{"compound": "Ba8SrAu5", "space_group": "C2/m, no. 12", "method": "r2SCAN", "principal component of the electric field gradient at the strontium site [×10²¹ V/m²]": -0.90, "quadrupole asymmetry parameter for strontium": 0.20, "magnitude of CQ(Sr) [MHz]": 6.61}
{"compound": "Y2FeCoAl4", "space_group": "Amm2, no. 38", "method": "r2SCAN", "principal component of the electric field gradient at the iron site [×10²¹ V/m²]": -2.36, "quadrupole asymmetry parameter for iron": 0.15, "principal component of the electric field gradient at the cobalt site [×10²¹ V/m²]": -1.64, "quadrupole asymmetry parameter for cobalt": 0.84, "magnitude of CQ(Co) [MHz]": 16.6, "frequency of the uppermost Co NQR line [MHz]": 3.29}
{"compound": "Ti3RhPdIn3", "space_group": "P-6, no. 174", "method": "r2SCAN", "principal component of the electric field gradient at the titanium site [×10²¹ V/m²]": 2.92, "quadrupole asymmetry parameter for titanium": 0.12, "magnitude of CQ(Ti) [MHz]": 17.4, "frequency of the uppermost Ti NQR line [MHz]": 3.73, "principal component of the electric field gradient at the rhodium site [×10²¹ V/m²]": 6.86, "quadrupole asymmetry parameter for rhodium": 0.00}
{"compound": "CaAgZn", "space_group": "Ima2, no. 46", "method": "r2SCAN", "principal component of the electric field gradient at the zinc site [×10²¹ V/m²]": -3.65, "quadrupole asymmetry parameter for zinc": 0.99, "magnitude of CQ(Zn) [MHz]": 10.8, "frequency of the uppermost Zn NQR line [MHz]": 2.85}
{"compound": "InTaSe4", "space_group": "C2/m, no. 12", "method": "r2SCAN+rVV10", "principal component of the electric field gradient at the indium site [×10²¹ V/m²]": 13.6, "quadrupole asymmetry parameter for indium": 0.16, "magnitude of CQ(In) [MHz]": 254, "frequency of the uppermost In NQR line [MHz]": 42.2, "principal component of the electric field gradient at the tantalum site [×10²¹ V/m²]": 8.29, "quadrupole asymmetry parameter for tantalum": 0.87}
{"compound": "Sr2Cu2S3", "space_group": "C2/m", "method": "r2SCAN", "principal component of the electric field gradient at the strontium site [×10²¹ V/m²]": 6.22, "quadrupole asymmetry parameter for strontium": 0.06, "magnitude of CQ(Sr) [MHz]": 45.9, "frequency of the uppermost Sr NQR line [MHz]": 7.64, "principal component of the electric field gradient at the copper site [×10²¹ V/m²]": 2.33, "quadrupole asymmetry parameter for copper": 0.02}
{"compound": "Sc2Zn3Ge3", "space_group": "Pmmm", "method": "r2SCAN", "principal component of the electric field gradient at the scandium site [×10²¹ V/m²]": -0.15, "quadrupole asymmetry parameter for scandium": 0.99, "magnitude of CQ(Sc) [MHz]": 0.782, "frequency of the uppermost Sc NQR line [MHz]": 0.150}
{"compound": "Mg2Pd3In", "space_group": "P-3m1, no. 164", "method": "r2SCAN", "principal component of the electric field gradient at the magnesium site [×10²¹ V/m²]": 0.16, "quadrupole asymmetry parameter for magnesium": 0.00, "magnitude of CQ(Mg) [MHz]": 0.760, "frequency of the uppermost Mg NQR line [MHz]": 0.228, "principal component of the electric field gradient at the indium site [×10²¹ V/m²]": -2.42, "quadrupole asymmetry parameter for indium": 0.00}
{"compound": "KVMoF6", "space_group": "P312, no. 149", "method": "r2SCAN+U", "principal component of the electric field gradient at the fluorine site [×10²¹ V/m²]": 6.24, "quadrupole asymmetry parameter for fluorine": 0.99}
{"compound": "Fr6At2Br3", "space_group": "C2/m, no. 12", "method": "r2SCAN+rVV10", "principal component of the electric field gradient at the astatine site [×10²¹ V/m²]": 2.88, "quadrupole asymmetry parameter for astatine": 0.07}
{"compound": "La2NiCu3Ge4", "space_group": "P-4m2", "method": "r2SCAN", "principal component of the electric field gradient at the lanthanum site [×10²¹ V/m²]": 3.16, "quadrupole asymmetry parameter for lanthanum": 0.44, "magnitude of CQ(La) [MHz]": 15.8, "frequency of the uppermost La NQR line [MHz]": 3.31, "principal component of the electric field gradient at the nickel site [×10²¹ V/m²]": -0.53, "quadrupole asymmetry parameter for nickel": 0.00}
{"compound": "SrMgAg4Sn2", "space_group": "R-3m", "method": "r2SCAN", "principal component of the electric field gradient at the strontium site [×10²¹ V/m²]": -0.13, "quadrupole asymmetry parameter for strontium": 0.00, "magnitude of CQ(Sr) [MHz]": 0.928, "frequency of the uppermost Sr NQR line [MHz]": 0.155, "principal component of the electric field gradient at the magnesium site [×10²¹ V/m²]": 0.13, "quadrupole asymmetry parameter for magnesium": 0.00}